Within PET-OMAD-S (machine-learned potential), S₂TlY (R-3m, no. 166) (with the lattice vectors of KYS₂) is found to have a lowest zone-center optical phonon frequency (negative if imaginary) of 51.20 1/cm.
LaNi2Al3 (P6/mmm) was studied in r²SCAN, where its electrical resistivity of a square nanowire 8 nm wide at room temperature (r2SCAN) equals 30.5 micro-ohm cm.
Within PBE, AlAsGa₂P₂ (Imm2, no. 44) is found to have a bulk modulus of 73 GPa.
Within HSE06, KAuTe (P63/mmc) is found to have a density ρ of 6.30 g/cm³.
S₃SeTaW (P3m1, no. 156) was studied in PBE+D3(BJ), where its near-Fermi-level density of states (DOS, window half-width ≈ 0.4 eV) equals 0.344 states/eV per atom.
Within PBEsol+DMFT at 600 K, RbMnCl3 (Pm-3m) is found to have a magnetic-ion character at the poorer band edge in DMFT, set to 0 if gapless or if a wide band determines the gap of 25 % and a mean long-time local moment on manganese in dynamical mean-field theory of 4.9 Bohr magnetons.
Within r²SCAN, NpP₂ (I4mm, no. 107) is found to have a density ρ of 8.31 g/cm³, a formation energy with respect to competing phases of 71 meV/atom, an E_coh of 4.70 eV atom⁻¹ and a DOS at EF of 0.34 per eV per atom.
Cs4MnSb2Cl12 (R-3m) was studied in r2SCAN+U+rVV10, where its density ρ equals 3.58 g/cm³ and its formation energy with respect to competing phases equals -3 meV/atom.